At the HSE06 level, B on C's site next to vanadium (V, which isn't a vacancy) on Si's site in 4H-SiC in P63mc shows a total magnetic moment in charge state 0 of 0 Bohr magnetons, a total magnetic moment in charge state -1 of 1 Bohr magnetons and a total magnetic moment in charge state -2 of 2 Bohr magnetons. According to HSE06, Ca on Hf's site next to Sc on Hf's site in monoclinic HfO2 in P21/c has a total magnetic moment in charge state -3 of 0 Bohr magnetons. At the HSE06 level, N on O's site next to interstitial F in InGaZnO4 in P2/m (an ordered alloy) (remark: N_O–F_i(+1) can rearrange into a lower defect; the host may rearrange around N_O–F_i(+1); N_O–F_i can rearrange into a lower defect) shows a total magnetic moment in charge state +1 of 1 Bohr magnetons. According to HSE06, the silver–silicon complex (Ag_Zn–Si_Zn) in wurtzite ZnO in #186 has a total magnetic moment in charge state +2 of 1 Bohr magnetons and a total magnetic moment in charge state +1 of 0 Bohr magnetons.